Cs2AlH5 in P4/mmm, No. 123
functional: PBEsol
minimum optical phonon frequency ω_min at the Γ point (imaginary modes negative): 54.29 cm⁻¹
orientationally averaged electronic relative permittivity εr,∞: 3.426
mean long-wavelength refractive index: 1.851
optical birefringence (extraordinary minus ordinary): 0.144

InSnTe2 in R-3m
functional: r2SCAN+rVV10
unscreened plasma energy of the conduction electrons: 4.75 eV
unscreened plasma energy (minimum over polarisation directions): 4.65 eV
ħω of the lowest plasmon: 14.40 eV
onset of interband transitions: 0.43 eV
opaque-surface solar absorptance α_sol: 41 %
visible light transmission (VLT) through a 10 nm film: 10 %

ordered In0.5Ga0.5Se in Pmn21, No. 31
functional: LDA
V/N: 22.7 Å^3/atom

Pb6S5 in C2/m, No. 12
functional: r2SCAN + spin-orbit coupling
remark: The undoped crystal's own electrons and holes change the coefficient by 10 μV/K or more up to 10²⁰ per cm³ at 300 K, up to 10²⁰ at 600 K and up to 10²¹ at 900 K, and the second set's often at heavier doping and lower temperature too. Those values, of which some even have their sign reversed, hang on the overlap, and on giving electrons and holes the same relaxation time. r2SCAN can close a real gap. HSE06 gives these bands no gap
thermoelectric power of the undoped crystal along its least conducting principal axis at 300 K: -84 uV/K
thermoelectric power of the undoped crystal along its least conducting principal axis at 600 K: -119 uV/K
thermoelectric power of the undoped crystal along its least conducting principal axis at 900 K: -120 uV/K

CdGaAsSe in R3m
functional: PBEsol
minimum optical phonon frequency ω_min at the Γ point (imaginary modes negative): 42.71 cm⁻¹

Sc2GaSi2 in P4/mbm
functional: r2SCAN
enthalpy of formation: -0.68 eV/atom

ordered ZnSe0.75S0.25 in R3m, No. 160, Ni_Zn, 3a position with (x, y, z) = (0, 0, 0.25)
functional: HSE06
acceptor ionization energy (0/−): 1.85 eV
(0/−) defect level below the bottom of the conduction band: 0.62 eV

NbRhPtZn in I-4m2, No. 119
functional: r2SCAN
optical dielectric constant (real part, 633 nm): 13
imaginary part of the dielectric function at 633 nm: 23

HgBiAs in P3m1, (11-20) surface
functional: r2SCAN+rVV10
E_vac − EF: 4.22 eV

RuRh2Zn in P4/mmm, No. 123
functional: r2SCAN
maximum ρλ over the transport axes: 12.9 ×10⁻¹⁶ Ω m²

Hf3TiSe8, neutral Se vacancy (site 4 of 4) in a sheet, 36-atom cell
functional: HSE06
E_vac − EF: 4.76 eV

LuTlS2 in R-3m, No. 166
functional: PBEsol
V/N: 24.0 Å^3/atom

Hf2NbCN2 in I4/mmm
functional: PBEsol+DMFT
largest paramagnetic-state d-shell local moment at long times: 0.100 μ_B
largest instantaneous d-electron local moment: 1.639 μ_B
quasiparticle mass enhancement 1/Z: 1.049

ordered GeS1.5Te0.5, nanosheet, biaxially strained in plane by -0.8%
functional: SCAN+rVV10
electronic density of states near the Fermi level (within about 0.2 eV): 0.222 states/eV per atom

Sc4Mg3Ru in P4/mmm, No. 123
functional: r2SCAN
intraband plasma frequency: 3.19 eV
Fermi velocity vF (rms): 3.95 ×10⁵ m/s
ρ0 × λ: 20.9 ×10⁻¹⁶ Ω m²
ħω_p,min: 2.32 eV
max. plasma freq.: 3.55 eV
ρ0λ along the best axis: 17.9 ×10⁻¹⁶ Ω m²

C12H11N5O in P21, No. 4
functional: r2SCAN+rVV10
principal EFG component Vzz at the O site: -24.8 ×10²¹ V/m²
asymmetry parameter η of the O EFG tensor: 0.96
abs(CQ) for O: 15.3 MHz
highest NQR transition frequency for O: 4.09 MHz